DFT results

Q: What does DFT-r2SCAN give for cubic LiRhO2?
A: The avg. on-site spring constant k of Li is 30 N/m, the avg. on-site spring constant k of Rh is 501 N/m and the avg. on-site spring constant k of O is 200 N/m.

Q: What does DFT-r2SCAN give for BaAs2O6 (space group P-31m, No. 162)?
A: The avg. on-site spring constant k of Ba is 97 N/m, the avg. on-site spring constant k of As is 581 N/m and the avg. on-site spring constant k of O is 267 N/m.

Task: estimate the r²SCAN+rVV10 result for Rb6CaI8 (rubidium calcium iodide) (space group R-3, No. 148).
Answer: avg. on-site spring constant k of Rb 24 N/m, avg. on-site spring constant k of Ca 63 N/m and avg. on-site spring constant k of I 31 N/m

Task: estimate the r²SCAN+U result for Cs2MnF5 (cesium manganese fluoride) (space group P4/mmm, No. 123).
Answer: avg. on-site spring constant k of Cs 34 N/m, avg. on-site spring constant k of Mn 413 N/m and avg. on-site spring constant k of F 98 N/m

Q: What does r²SCAN+U give for AlTiO3 (aluminum titanium oxide) (space group P1, No. 1)?
A: The avg. on-site spring constant k of Al is 298 N/m, the avg. on-site spring constant k of Ti is 302 N/m and the avg. on-site spring constant k of O is 242 N/m.

Task: estimate the r²SCAN+rVV10 result for YPaSe4 (yttrium protactinium selenide) (space group C2/m, No. 12).
Answer: avg. on-site spring constant k of Y 124 N/m, avg. on-site spring constant k of Pa 240 N/m and avg. on-site spring constant k of Se 98 N/m

Task: estimate the r²SCAN+U result for Sr2FeTaO6 (strontium iron tantalum oxide) (space group P2_1/c, No. 14).
Answer: avg. on-site spring constant k of Sr 102 N/m, avg. on-site spring constant k of Fe 238 N/m, avg. on-site spring constant k of Ta 501 N/m and avg. on-site spring constant k of O 189 N/m

Task: estimate the r²SCAN+rVV10 result for Ba5OSe4 (space group I4, No. 79).
Answer: avg. on-site spring constant k of Ba 72 N/m, avg. on-site spring constant k of O 41 N/m and avg. on-site spring constant k of Se 65 N/m

Task: estimate the r²SCAN+U result for Ni2V2O7 (nickel pyrovanadate) (space group P2_1/c, No. 14).
Answer: avg. on-site spring constant k of Ni 189 N/m, avg. on-site spring constant k of V 743 N/m and avg. on-site spring constant k of O 253 N/m

Task: estimate the DFT-r2SCAN result for BaNiGe (barium nickel germanide) (space group Pnma, No. 62).
Answer: avg. on-site spring constant k of Ba 47 N/m, avg. on-site spring constant k of Ni 133 N/m and avg. on-site spring constant k of Ge 123 N/m

Q: What does DFT-r2SCAN give for Cs8Ta6O19 (cesium hexatantalate) (space group I4/m, No. 87)?
A: The avg. on-site spring constant k of Cs is 35 N/m, the avg. on-site spring constant k of Ta is 605 N/m and the avg. on-site spring constant k of O is 220 N/m.

Task: estimate the DFT-r2SCAN result for Na3Ag3W2O6F6 (space group R-3, No. 148).
Answer: avg. on-site spring constant k of Na 47 N/m, avg. on-site spring constant k of Ag 55 N/m, avg. on-site spring constant k of W 856 N/m, avg. on-site spring constant k of O 253 N/m and avg. on-site spring constant k of F 112 N/m